First-principles data

We ran DFT-r2SCAN on cubic SrVO3 (Pm-3m) and found that its T_CW is 557 K.
When MgCoF6 (P-31c) is calculated with r²SCAN+U, the T_CW is -13 K.
When columbite CoNb2O6 is calculated with r²SCAN+U, the T_CW is 7.9 K.
When CaRu2O6 (Pnma) is calculated with DFT-r2SCAN, the T_CW is -769 K.
We ran r²SCAN+U+rVV10 on RbIn2TiBr6 (P-1) and found that its T_CW is -0.002 K.
When Cs3HgMn2Br9 (R3m) is calculated with r²SCAN+U+rVV10, the T_CW is -63 K.
When AgRuCl6 (R-3) is calculated with DFT-r2SCAN, the T_CW is -96 K.
When Ba2VF6 (P21/c) is calculated with r²SCAN+U, the T_CW is -1.0 K.